Calculated properties

tetragonal iron monoboride (FeB) (space group I4<sub>1</sub>/amd); DFT (r2SCAN); resistivity times mean free path along worst axis: 18.0 ×10⁻¹⁶ Ω m²; spin polarisation of current: -5 %
orthorhombic Ir5 Ni1 Rh6 (space group Cmmm); DFT (r2SCAN); resistivity times mean free path along worst axis: 6.78 ×10⁻¹⁶ Ω m²
Ag5GeTe6 (space group C2/m); r2SCAN+rVV10; resistivity times mean free path along worst axis: 18.4 ×10⁻¹⁶ Ω m²
monoclinic Fe2 Pd5 Pt5 (space group C2/m); DFT (r2SCAN); resistivity times mean free path along worst axis: 14.3 ×10⁻¹⁶ Ω m²; spin polarisation of current: 52 %
tetragonal Bi3 Ge1 In12 (space group P4/mmm); DFT (r2SCAN); resistivity times mean free path along worst axis: 11.2 ×10⁻¹⁶ Ω m²
MnRhO4 (space group Cmmm); r2SCAN+U; resistivity times mean free path along worst axis: 59.5 ×10⁻¹⁶ Ω m²; spin polarisation of current: 45 %
tetragonal Ni2 P1 Rh4 Sc2 (space group I4/mmm); DFT (r2SCAN); resistivity times mean free path along worst axis: 21.8 ×10⁻¹⁶ Ω m²; spin polarisation of current: -13 %
tetragonal Cu1 La3 Ru2 (space group P4/mmm); DFT (r2SCAN); resistivity times mean free path along worst axis: 25.0 ×10⁻¹⁶ Ω m²
Sr4Mg3Zn2 (space group C2/m); DFT (r2SCAN); resistivity times mean free path along worst axis: 33.4 ×10⁻¹⁶ Ω m²
tetragonal trinickel phosphide (Ni<sub>3</sub>P) (space group P4<sub>2</sub>/n); DFT (r2SCAN); resistivity times mean free path along worst axis: 27.5 ×10⁻¹⁶ Ω m²
rhombohedral P2 Sb1 Sn4 (space group R-3m); r2SCAN+rVV10; resistivity times mean free path along worst axis: 33.9 ×10⁻¹⁶ Ω m²
monoclinic Ca7 Mg2 Sr2 (space group C2/m); DFT (r2SCAN); resistivity times mean free path along worst axis: 32.1 ×10⁻¹⁶ Ω m²
orthorhombic Au1 La2 Y1 (space group Imm2); DFT (r2SCAN); resistivity times mean free path along worst axis: 22.4 ×10⁻¹⁶ Ω m²
monoclinic As4 Hf2 Ni2 Pd2 V1 (space group Pm); DFT (r2SCAN); resistivity times mean free path along worst axis: 250 ×10⁻¹⁶ Ω m²
hexagonal Ge1 N2 S1 Ti4 (space group P-6m2); DFT (r2SCAN); resistivity times mean free path along worst axis: 26.2 ×10⁻¹⁶ Ω m²
tetragonal Co4 Ge6 Zn1 (space group I-42m); DFT (r2SCAN); resistivity times mean free path along worst axis: 63.3 ×10⁻¹⁶ Ω m²